Computed values

According to DFT-r2SCAN, Li2B4O7 (space group I4_1cd, tetragonal) has a static k value of 6.2. In experiments on Li2B4O7 (I41cd), the static permittivity is 9.5 (single crystal, (110) cut, <001> propagation SAW substrate). At the DFT-PBEsol level, scheelite ZrGeO4 shows a static k value of 18.9. According to DFT-PBEsol, LaScIn2N4 (space group C2/m, monoclinic) has a static k value of 81.9. At the r2SCAN+U and HSE06 level, MgNiO2 (space group R-3m, rhombohedral) shows a static k value of 10.4. According to DFT-r2SCAN, In2Zr3OF12 (space group R-3m, rhombohedral) has a static k value of 24.7. At the DFT-r2SCAN level, RbSm3F10 (space group Fm-3m, cubic) shows a static k value of 8.5. At the DFT-r2SCAN level, Pb2WO5 (space group C2/m) shows a static k value of 18.0. In the lab, Pb2WO5 (phase not stated) shows a static permittivity of 16.4 (ceramic, microwave frequency). At the DFT-r2SCAN level, Ba2CaWO6 (space group C2/m, monoclinic) (+1% uniaxial strain along [001]) shows a static k value of 26.1. At the DFT-PBEsol level, RbAgAu2Se2 (space group C2/m, monoclinic) shows a static k value of 10.0. According to r2SCAN and r2SCAN+rVV10, C6H8AgIN2 (space group P-1, triclinic) has a static k value of 4.2. According to r2SCAN and r2SCAN+rVV10, ThTe3 (space group P2_1/m, monoclinic) has a static k value of 13.1. According to r2SCAN and r2SCAN+rVV10, RbCu2TaTe4 (space group Ama2) has a static k value of 9.6. At the DFT-PBEsol level, RbIrTe2 (space group P-3m1, trigonal) (remark: doubtful) shows a static k value of 14.0. At the DFT-PBEsol level, Si2SeS3 (space group C2, monoclinic) shows a static k value of 8.2. According to DFT-PBEsol, LiBaCoH6 (space group F-43m) has a static k value of 39.0. According to DFT-r2SCAN, NaTi2(PO4)3 (space group R-3c, rhombohedral) has a static k value of 13.6. At the DFT-r2SCAN level, Y2O2Te (space group I4/mmm) shows a static k value of 23.2. At the DFT-r2SCAN level, Ba3Hf2ZrO9 (space group P-3m1, trigonal) shows a static k value of 42.1. According to DFT-r2SCAN, Ba2ZrTiO6 (space group Fm-3m, cubic) has a static k value of 130.0. According to DFT-r2SCAN, YBi2O4Br (space group P4/mmm, tetragonal) has a static k value of 23.7. According to DFT-PBEsol, Cs2Pt3Se4 (space group Fmmm, orthorhombic) has a static k value of 10.6. According to r2SCAN and r2SCAN+rVV10, Zn2P2S6 (space group R-3, rhombohedral) has a static k value of 13.6. At the r2SCAN and r2SCAN+rVV10 level, Na2AuSb (space group Cmcm) shows a static k value of 20.8. According to r2SCAN+U and HSE06, CsTiP2O7 (space group P2_1/c, monoclinic) has a static k value of 7.3.